Simulation summary

Q: What does SCAN give for CsNaSe in F-43m?
A: The cell volume V is 483.5 Å³ and the number of formula units Z is 4.

Q: What does SevenNet-0 (machine-learned potential) give for AlRu8Ti3 in R3m?
A: The cell volume V (hexagonal axes, 36 atoms) is 552.7 Å³.

Q: What does HISS give for Ir5Cr in P-62m?
A: The cell volume V is 79.95 Å³, the number of formula units Z is 1 and the volume per atom is 13.32 Å³.

Task: estimate the PBEsol result for CoNbTa2P2S2 in R3m.
Answer: cell volume V (hexagonal axes, Z = 3) 366.2 Å³ and volume per atom 15.26 Å³